First-principles data

Formula  Symmetry  System  Method  Remark  γ_surf [J/m^2]
(10-10)-oriented β-ditantalum nitride surface  -  -  r²SCAN+rVV10  -  3.37
(11-20)-oriented rhombohedral CsTmS2 surface  R-3m, rhombohedral  film thickness 4.0 Å  GGA-PBEsol  -  0.42
(103)-oriented orthorhombic TiW2Re surface  Immm, orthorhombic  -  r²SCAN  -  3.57
rhombohedral BaSiF6 (barium hexafluorosilicate)  R-3m, rhombohedral  (11-20) face, film thickness 10.8 Å  HSEsol+SOC  doubtful: it includes the strain energy of another functional's geometry  0.29
(110)-oriented monoclinic Pb5S3Se2 surface  C2/m, monoclinic  film thickness 8.0 Å  HSE  -  0.32
(001)-oriented monoclinic GeSb3O6 surface  P21, monoclinic  -  r²SCAN  -  0.29
KSrNb2O6  P4/mmm  (001) surface  r²SCAN  -  1.16
(100)-oriented cubic CePt4In surface  F-43m, cubic  terminated by half a layer of Ce, with 2 Pt beneath  r²SCAN  -  1.35
dimorphite (tetraarsenic trisulfide)  -  (120) face  r²SCAN+rVV10  -  0.17
Cu3AsSe4  I-42m  (111) surface  r²SCAN  -  0.33
(10-10)-oriented trigonal Hf2NbC3 surface  P-3m1, trigonal  film thickness 11.1 Å  SevenNet-l3i5 (machine-learned potential)  -  3.42
(213)-oriented tetragonal Cu2AuAsS4 surface  I-42m, tetragonal  -  r²SCAN+rVV10  -  0.41